DFT results

| crystal | space group | functional | result |
|---|---|---|---|
| Ti₇NiC₅ | Cmcm, no. 63 | r2SCAN meta-GGA | interband contribution to ε2 at 0.5 eV 56; interband contribution to ε2 at 0.75 eV 46; interband contribution to ε2 at 1 eV 32; interband contribution to ε2 at 1.25 eV 26; interband contribution to ε2 at 1.5 eV 22; interband contribution to ε2 at 2 eV 18 |
| Sr3In2Ga9 | Immm | r2SCAN meta-GGA | interband contribution to ε2 at 3 eV 17; interband contribution to ε2 at 5 eV 4.3 |
| YRhPt₂Si₂ | P-3m1, no. 164 | r2SCAN meta-GGA | interband contribution to ε2 at 0.5 eV 32; interband contribution to ε2 at 0.75 eV 14; interband contribution to ε2 at 1 eV 16; interband contribution to ε2 at 1.25 eV 21; interband contribution to ε2 at 1.5 eV 28; interband contribution to ε2 at 2 eV 15 |
| DyCo6Ge6 | P6/mmm | r2SCAN meta-GGA | interband contribution to ε2 at 0.5 eV 65; interband contribution to ε2 at 0.75 eV 56; interband contribution to ε2 at 1 eV 39; interband contribution to ε2 at 1.25 eV 30; interband contribution to ε2 at 1.5 eV 24; interband contribution to ε2 at 2 eV 16 |
| LaNiRhSnP | P4/nmm, no. 129 | r2SCAN meta-GGA | interband contribution to ε2 at 0.5 eV 25; interband contribution to ε2 at 0.75 eV 21; interband contribution to ε2 at 1 eV 24; interband contribution to ε2 at 1.25 eV 25; interband contribution to ε2 at 1.5 eV 23; interband contribution to ε2 at 2 eV 19 |
| Sr₆Mg₇ | R-3m, no. 166 | r2SCAN meta-GGA | interband contribution to ε2 at 0.5 eV 99; interband contribution to ε2 at 0.75 eV 40; interband contribution to ε2 at 1 eV 25; interband contribution to ε2 at 1.25 eV 17; interband contribution to ε2 at 1.5 eV 12; interband contribution to ε2 at 2 eV 5.5 |
| Au₂CuIn | I-4m2, no. 119 | r2SCAN meta-GGA | interband contribution to ε2 at 3 eV 7.5; interband contribution to ε2 at 5 eV 4.4 |
| La₂NiGa | P2₁/m, no. 11 | r2SCAN meta-GGA | interband contribution to ε2 at 3 eV 11; interband contribution to ε2 at 5 eV 4.8 |
| Mg₃Ni₂Si₃ | Cmcm, no. 63 | r2SCAN meta-GGA | interband contribution to ε2 at 0.5 eV 73; interband contribution to ε2 at 0.75 eV 60; interband contribution to ε2 at 1 eV 33; interband contribution to ε2 at 1.25 eV 22; interband contribution to ε2 at 1.5 eV 19; interband contribution to ε2 at 2 eV 17 |
| CaPt₂ZnSi₂ | P-3m1, no. 164 | r2SCAN meta-GGA | interband contribution to ε2 at 3 eV 9.1; interband contribution to ε2 at 5 eV 6.2 |
| ZrNiIn₅ | P4/mmm, no. 123 | r2SCAN meta-GGA | interband contribution to ε2 at 3 eV 17; interband contribution to ε2 at 5 eV 9.6 |
| SrAuAl₂ | Cmcm, no. 63 | r2SCAN meta-GGA | interband contribution to ε2 at 3 eV 13; interband contribution to ε2 at 5 eV 4.5 |
| La₂Rh₄AuAs₃ | P-4m2, no. 115 | r2SCAN meta-GGA | interband contribution to ε2 at 3 eV 12; interband contribution to ε2 at 5 eV 8.5 |
| LaYNiPd | Amm2, no. 38 | r2SCAN meta-GGA | interband contribution to ε2 at 3 eV 12; interband contribution to ε2 at 5 eV 6.2 |
| Ba₂Pd₇ZnP₃ | I-4m2, no. 119 | r2SCAN meta-GGA | interband contribution to ε2 at 0.5 eV 46; interband contribution to ε2 at 0.75 eV 45; interband contribution to ε2 at 1 eV 30; interband contribution to ε2 at 1.25 eV 18; interband contribution to ε2 at 1.5 eV 14; interband contribution to ε2 at 2 eV 15 |
| Zr2Ni2Ge | P4/mbm | r2SCAN meta-GGA | interband contribution to ε2 at 3 eV 21; interband contribution to ε2 at 5 eV 10 |
| BaPdO₂ | P4/mmm, no. 123 | r2SCAN meta-GGA | interband contribution to ε2 at 3 eV 3.1; interband contribution to ε2 at 5 eV 3.9 |
| ZrTa₃B₄ | Pmm2, no. 25 | r2SCAN meta-GGA | interband contribution to ε2 at 3 eV 15; interband contribution to ε2 at 5 eV 13 |
| Mg₈NiZn₂ | C2/m, no. 12 | r2SCAN meta-GGA | interband contribution to ε2 at 3 eV 7.1; interband contribution to ε2 at 5 eV 1.5 |
| LaNiRhSbAs | P4/nmm, no. 129 | r2SCAN meta-GGA | interband contribution to ε2 at 0.5 eV 39; interband contribution to ε2 at 0.75 eV 51; interband contribution to ε2 at 1 eV 37; interband contribution to ε2 at 1.25 eV 25; interband contribution to ε2 at 1.5 eV 19; interband contribution to ε2 at 2 eV 18 |
| Mg₂FeO₄ | Fd-3m, no. 227 | r²SCAN+U | interband contribution to ε2 at 0.5 eV 13; interband contribution to ε2 at 0.75 eV 10; interband contribution to ε2 at 1 eV 8.2; interband contribution to ε2 at 1.25 eV 4.7; interband contribution to ε2 at 1.5 eV 1.8; interband contribution to ε2 at 2 eV 0.14 |
| RhIn₆Sb₂ | P-62m, no. 189 | r²SCAN+rVV10 | interband contribution to ε2 at 0.5 eV 102; interband contribution to ε2 at 0.75 eV 71; interband contribution to ε2 at 1 eV 63; interband contribution to ε2 at 1.25 eV 51; interband contribution to ε2 at 1.5 eV 43; interband contribution to ε2 at 2 eV 28 |
| Lu3Cu4Ge4 | Immm | r2SCAN meta-GGA | interband contribution to ε2 at 0.5 eV 39; interband contribution to ε2 at 0.75 eV 23; interband contribution to ε2 at 1 eV 14; interband contribution to ε2 at 1.25 eV 14; interband contribution to ε2 at 1.5 eV 14; interband contribution to ε2 at 2 eV 18 |
| Cu₂MgSbSe₄ | I-42m, no. 121 | r²SCAN+rVV10 | interband contribution to ε2 at 0.5 eV 1.8; interband contribution to ε2 at 0.75 eV 5.1; interband contribution to ε2 at 1 eV 6.0; interband contribution to ε2 at 1.25 eV 4.3; interband contribution to ε2 at 1.5 eV 5.1; interband contribution to ε2 at 2 eV 5.4 |
| Ba₂Ga₃Sn | Pmm2, no. 25 | r2SCAN meta-GGA | interband contribution to ε2 at 0.5 eV 12; interband contribution to ε2 at 0.75 eV 13; interband contribution to ε2 at 1 eV 12; interband contribution to ε2 at 1.25 eV 12; interband contribution to ε2 at 1.5 eV 22; interband contribution to ε2 at 2 eV 16 |
| BaMg₃Sn₂ | C2/m, no. 12 | r2SCAN meta-GGA | interband contribution to ε2 at 3 eV 19; interband contribution to ε2 at 5 eV 3.7 |
| TbB2C2 | P4/mbm | r2SCAN meta-GGA | interband contribution to ε2 at 3 eV 4.6; interband contribution to ε2 at 5 eV 4.7 |
| La₆In₅Bi | Immm, no. 71 | r2SCAN meta-GGA | interband contribution to ε2 at 0.5 eV 52; interband contribution to ε2 at 0.75 eV 43; interband contribution to ε2 at 1 eV 28; interband contribution to ε2 at 1.25 eV 25; interband contribution to ε2 at 1.5 eV 23; interband contribution to ε2 at 2 eV 23 |
| Sr₂Pd₆SnAs | R-3m, no. 166 | r2SCAN meta-GGA | interband contribution to ε2 at 3 eV 9.2; interband contribution to ε2 at 5 eV 4.0 |
| CoNi₃Ge₄ | Pm, no. 6 | r2SCAN meta-GGA | interband contribution to ε2 at 3 eV 16; interband contribution to ε2 at 5 eV 14 |
| SrAu₅In | I-4m2, no. 119 | r2SCAN meta-GGA | interband contribution to ε2 at 3 eV 7.1; interband contribution to ε2 at 5 eV 4.5 |
| CoIrZnGa | F-43m | r2SCAN meta-GGA | interband contribution to ε2 at 0.5 eV 24; interband contribution to ε2 at 0.75 eV 34; interband contribution to ε2 at 1 eV 35; interband contribution to ε2 at 1.25 eV 38; interband contribution to ε2 at 1.5 eV 36; interband contribution to ε2 at 2 eV 19 |